Simulation summary

According to HSE06 with spin–orbit coupling, La₂N₂S in C2/c has an intrinsic Seebeck coefficient along the direction of highest electrical conductivity at 600 K of 551 μV K⁻¹, an intrinsic Seebeck coefficient along the direction of highest electrical conductivity at 900 K of 432 μV K⁻¹, a Seebeck coefficient α without doping (second most conductive axis, T = 600 K) of -676 μV K⁻¹, a Seebeck coefficient α without doping (second most conductive axis, T = 900 K) of -528 μV K⁻¹, a Seebeck coefficient α without doping (third most conductive axis, T = 600 K) of -971 μV K⁻¹ and a Seebeck coefficient α without doping (third most conductive axis, T = 900 K) of -677 μV K⁻¹. At the HSE06 with spin–orbit coupling level, CdZnTe2 in P3m1 shows an a-axis Seebeck coefficient αa (undoped, T = 900 K) of -469 μV K⁻¹ and a Sc (undoped, 900 K) of -634 μV K⁻¹. At the r²SCAN with spin–orbit coupling level, HgAg₂SiSeS₃ in Cm (remark: The undoped crystal's own electrons and holes change the coefficient by 10 μV/K or more up to 10¹⁸ per cm³ at 600 K and up to 10¹⁹ at 900 K, and the second set's often at heavier doping and lower temperature too. Those values, of which some even have their sign reversed, hang on the gap, and on giving electrons and holes the same relaxation time. r2SCAN usually makes a gap too narrow. HSE06 gives these bands a gap of 1.33 eV) shows an intrinsic Seebeck coefficient along the direction of highest electrical conductivity at 600 K of -237 μV K⁻¹, an intrinsic Seebeck coefficient along the direction of highest electrical conductivity at 900 K of -321 μV K⁻¹, a Seebeck coefficient α without doping (second most conductive axis, T = 600 K) of -437 μV K⁻¹, a Seebeck coefficient α without doping (second most conductive axis, T = 900 K) of -174 μV K⁻¹, a Seebeck coefficient α without doping (third most conductive axis, T = 600 K) of -553 μV K⁻¹ and a Seebeck coefficient α without doping (third most conductive axis, T = 900 K) of -362 μV K⁻¹. According to HSE06 with spin–orbit coupling, CuBaAs in P6₃/mmc has an a-axis Seebeck coefficient αa (undoped, T = 300 K) of 85 μV K⁻¹, an a-axis Seebeck coefficient αa (undoped, T = 600 K) of 54 μV K⁻¹, an a-axis Seebeck coefficient αa (undoped, T = 900 K) of 55 μV K⁻¹, a Sc (undoped, 300 K) of -158 μV K⁻¹, a Sc (undoped, 600 K) of -127 μV K⁻¹ and a Sc (undoped, 900 K) of -117 μV K⁻¹. At the r²SCAN with spin–orbit coupling level, AgCuS (copper silver sulfide) in Pnma (remark: The undoped crystal's own electrons and holes change the coefficient by 10 μV/K or more up to 10¹⁸ per cm³ at 600 K and up to 10¹⁹ at 900 K, and the second set's often at heavier doping and lower temperature too. Those values, of which some even have their sign reversed, hang on the gap, and on giving electrons and holes the same relaxation time. r2SCAN usually makes a gap too narrow) shows an a-axis Seebeck coefficient αa (undoped, T = 300 K) of -986 μV K⁻¹, an a-axis Seebeck coefficient αa (undoped, T = 600 K) of -687 μV K⁻¹, an a-axis Seebeck coefficient αa (undoped, T = 900 K) of -532 μV K⁻¹, a Seebeck coefficient along b at zero doping and T = 300 K of 822 μV K⁻¹, a Seebeck coefficient along b at zero doping and T = 600 K of 238 μV K⁻¹ and a Seebeck coefficient along b at zero doping and T = 900 K of 78 μV K⁻¹. At the r²SCAN with spin–orbit coupling level, V₂O₅ (divanadium pentoxide) in C2/m shows an intrinsic Seebeck coefficient along the direction of highest electrical conductivity at 900 K of 1099 μV K⁻¹, a Seebeck coefficient α without doping (second most conductive axis, T = 900 K) of -1075 μV K⁻¹ and a Seebeck coefficient α without doping (third most conductive axis, T = 900 K) of -317 μV K⁻¹. At the HSE06 with spin–orbit coupling level, RuAsP in Pmn21 shows a thermoelectric power of the undoped crystal at 600 K of 315 μV K⁻¹ and a thermoelectric power of the undoped crystal at 900 K of 178 μV K⁻¹. According to HSE06 with spin–orbit coupling, Rh₂LiSi₂ in P4/mbm has an a-axis Seebeck coefficient αa (undoped, T = 300 K) of 1 μV K⁻¹, an a-axis Seebeck coefficient αa (undoped, T = 600 K) of 2 μV K⁻¹, an a-axis Seebeck coefficient αa (undoped, T = 900 K) of 2 μV K⁻¹, a Sc (undoped, 300 K) of 1 μV K⁻¹, a Sc (undoped, 600 K) of 2 μV K⁻¹ and a Sc (undoped, 900 K) of 3 μV K⁻¹. At the r²SCAN with spin–orbit coupling level, Pd₂OF₂ in I4₁/amd (remark: The undoped crystal's own electrons and holes change the coefficient by 10 μV/K or more up to 10¹⁹ per cm³ at 900 K, and the second set's often at heavier doping and lower temperature too. Those values, of which some even have their sign reversed, hang on the gap, and on giving electrons and holes the same relaxation time. r2SCAN usually makes a gap too narrow. HSE06 gives these bands a gap of 2.87 eV; The holes are so heavy that they may hop rather than move in bands, which the calculation assumes) shows a thermoelectric power of the undoped crystal at 600 K of -559 μV K⁻¹ and a thermoelectric power of the undoped crystal at 900 K of -442 μV K⁻¹. According to r²SCAN with spin–orbit coupling, Si₂Te in Cmcm (remark: The undoped crystal's own electrons and holes change the coefficient by 10 μV/K or more up to 10²⁰ per cm³ at 300 K, up to 10²⁰ at 600 K and up to 10²⁰ at 900 K, and the second set's often at heavier doping and lower temperature too. Those values, of which some even have their sign reversed, hang on the overlap, and on giving electrons and holes the same relaxation time. r2SCAN can close a real gap. HSE06 gives these bands a gap of 0.05 eV) has a thermoelectric power of the undoped crystal at room temperature of 11 μV K⁻¹ and a thermoelectric power of the undoped crystal at 900 K of -23 μV K⁻¹. At the HSE06 with spin–orbit coupling level, Ni2In-type calcium dihydride in P6₃/mmc shows an a-axis Seebeck coefficient αa (undoped, T = 900 K) of 407 μV K⁻¹ and a Sc (undoped, 900 K) of -717 μV K⁻¹. According to HSE06 with spin–orbit coupling, Ca₂Sb in I4/mmm has a thermoelectric power of the undoped crystal at room temperature of -195 μV K⁻¹, a thermoelectric power of the undoped crystal at 600 K of -190 μV K⁻¹ and a thermoelectric power of the undoped crystal at 900 K of -184 μV K⁻¹.